DFT results

When O4PdZn2 [No. 74] is calculated with HSE06 with spin–orbit coupling, the undoped Seebeck coefficient with scattering by density of states (900 K) is -720 μV/K.